DFT results

Mg3Pt intermetallic (space group P63cm) by r2SCAN -> C11 121 GPa, C12 57.3 GPa, C13 51.5 GPa, C33 119 GPa, C44 22.2 GPa